Calculated properties

- YScCu₂Ga₂ [P3̄m1]: r2SCAN cell volume (6 atoms) 106.6 Å³
- TaNb3W4Mo4 [Cm]: SevenNet-0 (machine-learned potential) unit cell volume (24 atoms) 401.8 Å³
- CaPt₈Cu₁₈Ag₄Zn [P4/mmm]: r2SCAN volume of the unit cell (32 atoms) 436.2 Å³
- chalcopyrite ZnGeAs₂: r²SCAN+rVV10 cell volume V (Z = 4) 356.2 Å³
- MgAl2O4 spinel [Fd-3m]: PET-MAD-S 1.6 (machine-learned potential) volume of the conventional unit cell 526.9 Å³, number of formula units Z 8, volume per atom 9.409 Å³
- zinc-blende CdS [F4̄3m]: PET-OMat-S+D3(BJ) (machine-learned potential) unit cell volume (Z = 4) 201.5 Å³
- C16H20Cl2CuN8O6 [P-1]: r²SCAN+rVV10 unit cell volume 485.5 Å³, number of atoms in the cell 53, volume per atom 9.160 Å³
- AgBi [P6₃/mmc]: r²SCAN+rVV10 unit cell volume 100.6 Å³, number of atoms in the cell 4
- Au [Fm-3m]: AM05 unit-cell volume (4 atoms) 67.65 Å³, volume per atom 16.91 Å³
- LiBaSb [P63/mmc]: r²SCAN+rVV10 unit cell volume (6 atoms) 190.2 Å³
- Zn₇S₃Te₄ [Imm2]: r2SCAN cell volume 684.1 Å³, number of atoms in the cell 28, volume per atom 24.43 Å³
- PbGeSi4N8 [I-4]: HSE06 volume of the conventional unit cell 303.3 Å³, number of atoms in the cell 28
- InNbS₃ [P2₁/m]: r²SCAN+D3(BJ) unit cell volume 195.9 Å³, number of atoms in the cell 10
- ordered Ba₀.₅Sr₀.₅AgAs₀.₅Sb₀.₅ [Imm2]: MACE-MPA-0 (machine-learned potential) cell volume (24 atoms) 687.4 Å³
- ScAl3O6 [P-3m1]: rigid-ion Morse (force field) cell volume V 95.36 Å³, number of atoms in the cell 10
- Cs₂VF₅ [P4/mmm]: r²SCAN+U unit cell volume (Z = 1) 174.7 Å³
- Cr₃Al [Pm3̄n]: BEEF-vdW unit cell volume 97.10 Å³, number of formula units Z 2
- Sn₂Cd₂Se₃Te [P4/mmm]: SevenNet-0 (machine-learned potential) cell volume 215.0 Å³, number of formula units Z 1
- fcc Ti: MACE-MPA-0 (machine-learned potential) volume of the conventional unit cell (4 atoms) 69.56 Å³
- V₂NbMoSi₄ [Pmm2]: HSE06 unit cell volume (8 atoms) 111.9 Å³
- Sb₈Te₉ [R3̄m]: LDA cell volume V (hexagonal axes, 51 atoms) 1590 Å³, volume per atom 31.18 Å³
- YbPd₂ [Fd3̄m]: PBEsol (remark: doubtful: two programs disagree under PBEsol) unit cell volume 434.9 Å³, number of formula units Z 8
- KNa₂SbI₆ [P4/m]: PBE volume of the conventional unit cell 474.0 Å³, number of atoms in the cell 10
- Ba2WO2N2 [C2/m]: r2SCAN volume of the conventional unit cell (28 atoms) 526.4 Å³